Computed values

| Formula | Space group | Method | Remark | Net magnetic moment [μB per formula unit] |
|---|---|---|---|---|
| NdBr3 | Cmcm | rVV10 | other calculations of this phase find no net moment | 3.0 |
| rhombohedral CsZr₂(AsO₄)₃ | R3̄c, No. 167 | DFT-r2SCAN | - | 0.00 |
| tetragonal CaTiCu₂ | P4/mmm, No. 123 | MS2 | another spin order may be lower | 0.53 |
| tetragonal Gd₂Pd₂Pb | P4/mbm, No. 127 | PBE+U | other calculations of this phase find no net moment | 14.66 |
| cubic LaF | F4̄3m, No. 216 | DFT-r2SCAN | - | 0.00 |
| trigonal CsLiCl₂ | P3₁21, No. 152 | PBE0 | - | 0.00 |
| Hf2V3W | R-3m | DFT-r2SCAN | - | 0.30 |
| monoclinic Li₄Ti₃Mn₅O₁₆ | Cm, No. 8 | DFT-r2SCAN | another spin order may be lower | 19.01 |
| Er2ZrNi2 | R-3 | DFT-r2SCAN | 4f moments left out | 0.00 |
| rhombohedral Y₂Mg₃P₄ | R3̄m, No. 166 | r²SCAN+rVV10 | - | 0.00 |
| cubic ScFe₂In | Fm3̄m, No. 225 | DFT-PBEsol | another spin order may be lower | 3.26 |
| monoclinic Ga₂V₃O₈ | C2/c, No. 15 | r²SCAN+U | - | 1.00 |
| rhombohedral VMoS₂Te₂ | R3m, No. 160 | DFT (LDA) | another spin order may be lower | 0.70 |
| ScTi2SnC | P4/mmm | DFT-r2SCAN | - | 0.76 |
| half-Heusler NbIrGe | - | DFT-r2SCAN | - | 0.00 |
| ThCoAl2P | I4mm | DFT-r2SCAN | - | 0.00 |